KORbSb2Sc2 (I4mm); BEEF-vdW; volume of the conventional unit cell (Z = 2): 393.6 Å³
Se5SnSr2 (P2_12_12); DFT-r2SCAN; cell volume (Z = 8): 1770 Å³; volume per atom: 27.65 Å³
Cl2CoO2Sr2 (I4/mmm); DFT-HSE06; unit cell volume: 252.5 Å³; number of formula units Z: 2; volume per atom: 18.04 Å³
K2NaBP2 (R-3m); r2SCAN+rVV10; volume of the unit cell (hexagonal axes): 462.2 Å³; number of formula units Z: 3; volume per atom: 25.68 Å³
GeO2 (Fddd); PET-MAD-S 1.6 (machine-learned potential); unit cell volume (24 atoms): 247.7 Å³
BiLuO2 (R-3m); DFT-r2SCAN; unit-cell volume (hexagonal axes, Z = 3): 210.1 Å³
Ir3Zn (Pmmm); DFT-PBEsol; unit-cell volume: 55.47 Å³; number of formula units Z: 1
Ba2AuN (R-3m); MACE-MPA-0 (machine-learned potential); unit-cell volume (hexagonal axes, Z = 3): 348.0 Å³; volume per atom: 29.00 Å³